- HfMoC₂ (R3m): r²SCAN unit-cell volume (hexagonal axes, Z = 3) 137.0 Å³, volume per atom 11.42 Å³
- MnFe3O8 (C2/m): r²SCAN unit-cell volume 225.8 Å³, number of atoms in the cell 24
- TlCo₄S₄ (Cmmm): r²SCAN unit-cell volume 358.9 Å³, number of atoms in the cell 18
- MgSe (Pmmn): PET-OMat-S (machine-learned potential) unit-cell volume 349.0 Å³, number of formula units Z 6, volume per atom 29.08 Å³
- MoFe₄ (Fmmm): r²SCAN+rVV10 unit-cell volume 245.2 Å³, number of formula units Z 4, volume per atom 12.26 Å³
- Ti₆In₂N (P4/mmm): MACE-MPA-0 (machine-learned potential) unit-cell volume 147.2 Å³, number of atoms in the cell 9
- Hf₆CoP₂ (P6̄2m): r²SCAN unit-cell volume 160.4 Å³, number of atoms in the cell 9
- Ta3MoSi2 (Fmm2): HSE06 unit-cell volume (Z = 4) 373.8 Å³
- Cr₃Ga (Pm3̄n): PET-OMat-S (machine-learned potential) unit-cell volume 96.68 Å³, number of formula units Z 2, volume per atom 12.08 Å³
- Ga₂BiSbSe₄Te₂ (Cm): rVV10 unit-cell volume (20 atoms) 568.2 Å³
- Mn₂MoO₆ (Aea2): r²SCAN+U unit-cell volume 443.5 Å³, number of atoms in the cell 36
- Mg2SnPbS2Se2 (Cm): PET-OMAD-S (machine-learned potential) unit-cell volume (Z = 2) 359.0 Å³
- PuSF (P4/nmm): PBEsol unit-cell volume 114.9 Å³, number of atoms in the cell 6
- MgInBr3 (Pnma): r²SCAN+rVV10 unit-cell volume 563.2 Å³, number of atoms in the cell 20, volume per atom 28.16 Å³
- Ag₂HgBr₂I₂ (P1): AM05 unit-cell volume 244.5 Å³, number of atoms in the cell 7
- CsBi₂ (Fd3̄m): PBEsol unit-cell volume (Z = 8) 887.3 Å³, volume per atom 36.97 Å³
- RhNi2Co3 (P4/mmm): HSE06 (remark: doubtful: it relaxed to a cell whose proportions differ from the given one's by over 8%) unit-cell volume (6 atoms) 72.02 Å³
- Cs3(OH)3·2H2O (Cm): r²SCAN+rVV10 unit-cell volume 418.2 Å³, number of formula units Z 2
- alpha-yttrium trialuminide: r²SCAN0 unit-cell volume 156.6 Å³, number of atoms in the cell 8
- LiSrCuClF5 (P1): HSE06 unit-cell volume 131.3 Å³, number of atoms in the cell 9
- In₂AlN₃ (I4̄m2): PBEsol unit-cell volume 163.3 Å³, number of atoms in the cell 12
- C8H5BrO3 (P21/c): r²SCAN+rVV10 unit-cell volume (68 atoms) 720.8 Å³, volume per atom 10.60 Å³
- rock-salt barium sulfide: PW91 unit-cell volume 264.6 Å³, number of atoms in the cell 8
- Cr3FeB2 (F222): r²SCAN unit-cell volume (48 atoms) 441.6 Å³